Calculated properties

According to r2SCAN+rVV10, Ti$_2$N(111) covered by Y(0001) has a work of separation of 2.35 J/m², a work of adhesion (at most twice the metal's surface energy) of 2.35 J/m², a contact angle of 18.6 degrees and a spacing of 2.32 Å.

According to r2SCAN+rVV10, F-43m ZnSe(110) grown on Pnma Sb$_2$S$_3$(100), fit 2 has a work of separation of 0.191 J/m², a shortest distance across of 2.60 Å and an interface dipole of 0.213 eV.

At the r2SCAN+rVV10 level, I4$_1$/amd Mo$_2$N(001) grown on R-3m Ba$_3$Nb$_2$O$_8$(0001) (remark: this method failed a lab check: work of separation) shows a work of separation of 0.86 J/m².

According to r2SCAN+rVV10, I4/mcm BaTe$_2$(101) grown on P2$_1$/m HfSe$_3$(101) has a work of separation of 0.57 J/m², a shortest distance across of 3.08 Å and an interface dipole of -0.77 eV.

At the r2SCAN+rVV10 level, I4/mmm In(001) on Cmcm Y3Ge4(001), fit 2 shows a work of separation of 1.48 J/m², a shortest distance across of 2.77 Å and a contact potential of 1.13 eV.

According to r2SCAN+rVV10, C2/c Y2SiO5(11-1) on C2/c Al2Ge2O7(100) has a work of separation of 1.35 J/m², a shortest distance across of 1.73 Å and an interface dipole of -1.84 eV.

At the r2SCAN+rVV10 level, Cmc2$_1$ Rb$_2$Se$_3$(010) grown on Fm-3m NaCl(100) shows a work of separation of 0.295 J/m², a shortest distance across of 3.11 Å and an interface dipole of -0.820 eV.

At the r2SCAN+rVV10 level, P6$_3$mc InN(11-20) grown on Pnma Mg$_2$SiO$_4$(101) shows a work of separation of 1.71 J/m², a shortest distance across of 1.98 Å and an interface dipole of 1.53 eV.

At the r2SCAN+rVV10 level, Ag(001) on ZrO2(210) (polar orthorhombic hafnia structure) (remark: this method failed a lab check: a work of adhesion's change between two substrates) shows a work of separation of 0.860 J/m², a work of adhesion (at most twice the metal's surface energy) of 0.860 J/m² and a contact angle of 110 degrees. When Ag on ZrO2 is measured, the work of adhesion is 0.43 J/m² (liquid metal).

At the r2SCAN+rVV10 level, Fm-3m CaO(100) grown on Fm-3m CaSe(100) shows a work of separation of 0.467 J/m², a shortest distance across of 2.41 Å and an interface dipole of -0.859 eV.

According to r2SCAN+rVV10, Fd-3m Lu$_2$Ti$_2$O$_7$(100) grown on I4/mcm Ba$_3$SiO$_5$(001) has a work of separation of 1.76 J/m², a shortest distance across of 1.83 Å and an interface dipole of 3.26 eV.

At the r2SCAN+rVV10 level, P4$_3$2$_1$2 Cu$_2$S(102) grown on Fd-3m Ge(111), fit 2 shows a work of separation of 1.19 J/m², a shortest distance across of 2.37 Å and an interface dipole of -0.0517 eV.

At the r2SCAN+rVV10 level, F-43m BP(110) grown on I4/mmm Ba$_2$PbO$_4$(110), fit 2 shows a work of separation of 1.84 J/m², a shortest distance across of 1.32 Å and an interface dipole of 0.486 eV.

According to r2SCAN+rVV10, P4/mmm FeNi(001) grown on I222 Ag$_2$BaSnS$_4$(001) (remark: this method failed a lab check: work of separation) has a work of separation of 2.15 J/m².

At the r2SCAN+rVV10 level, Pm-3m Ba$_3$SnO(100) grown on P6/mmm ZrB$_2$(11-20), fit 2 shows a work of separation of 2.17 J/m², a shortest distance across of 2.18 Å and a contact potential of -1.51 eV.

At the r2SCAN+rVV10 level, Fm-3m Ag(100) grown on R-3m NaScO$_2$(10-14) (remark: this method failed a lab check: work of separation) shows a work of separation of 0.659 J/m².

According to r2SCAN+rVV10, Fm-3m Na2S(110) on F-43m BAs(110) has a work of separation of 0.787 J/m², a shortest distance across of 1.98 Å and an interface dipole of -2.46 eV.

At the r2SCAN+rVV10 level, Fm-3m Pb(111) grown on R-3m Bi$_4$Se$_3$(0001) shows a work of separation of 0.552 J/m², a shortest distance across of 3.32 Å and a contact potential of -0.733 eV.

At the r2SCAN+rVV10 level, Pm-3m Sc3InN(111) on P-3m1 ZrS2(0001) (remark: this method failed a lab check: work of separation) shows a work of separation of 1.87 J/m².

According to r2SCAN+rVV10, Fm-3m SrF$_2$(110) grown on Pn-3m Cu$_2$O(110) has a work of separation of 0.926 J/m², a shortest distance across of 1.86 Å and an interface dipole of -1.89 eV.

According to r2SCAN+rVV10, Pm-3m SrHg(110) grown on P2$_1$3 RhSi(110) has a work of separation of 1.98 J/m², a shortest distance across of 2.80 Å and a contact potential of -2.14 eV.

According to r2SCAN+rVV10, F-43m GaSb(110) grown on C2/c Bi$_2$Ti$_4$O$_{11}$(201) has a work of separation of 0.50 J/m² and a shortest distance across of 1.87 Å.

At the r2SCAN+rVV10 level, Pbcn BiVO$_4$(010) grown on Pnma YScO$_3$(110) shows a work of separation of 1.37 J/m², a shortest distance across of 2.19 Å and an interface dipole of 0.32 eV.

According to r2SCAN+rVV10, P-4m2 Ga2AsP(100) [zincblende (110)] on Pm-3m Ca3PN(110) has a work of separation of 0.80 J/m², a shortest distance across of 2.40 Å and an interface dipole of 2.12 eV.

According to r2SCAN+rVV10, R-3m LiPb(11-20) grown on R-3m MoB$_2$(10-14) has a work of separation of 1.77 J/m², a shortest distance across of 2.29 Å and a contact potential of -1.02 eV.

At the r2SCAN+rVV10 level, Pmn2$_1$ Cu$_2$CdSiSe$_4$(010) grown on Cmcm BaZnOS(001) shows a work of separation of 0.49 J/m², a shortest distance across of 2.26 Å and an interface dipole of 0.67 eV.

At the r2SCAN+rVV10 level, Pm-3m AuZn(110) grown on F-43m CdTe(110) (remark: this method failed a lab check: work of separation) shows a work of separation of 0.968 J/m².

According to r2SCAN+rVV10, Pnnm CaCl$_2$(100) grown on I4/mmm Ca$_4$As$_2$O(001) has a work of separation of 0.32 J/m², a shortest distance across of 2.69 Å and an interface dipole of 1.12 eV.

According to r2SCAN+rVV10, R-3m Bi$_2$GeTe$_4$(0001) grown on I4/mmm BaO$_2$(001) has a work of separation of 0.34 J/m², a shortest distance across of 3.38 Å and an interface dipole of 0.24 eV.

At the r2SCAN+rVV10 level, Fm-3m SrS(100) on Pca21 ZrO2(110) shows a work of separation of 0.88 J/m², a shortest distance across of 2.46 Å and an interface dipole of -0.37 eV.

At the r2SCAN+rVV10 level, Fm-3m NbC(100) grown on Im-3m Ta(110) shows a work of separation of 4.40 J/m², a shortest distance across of 2.15 Å and a contact potential of -1.19 eV.

At the r2SCAN+rVV10 level, P-62m CaP(10-10) grown on F-43m AlP(110) shows a work of separation of 1.30 J/m², a shortest distance across of 2.39 Å and an interface dipole of -1.62 eV.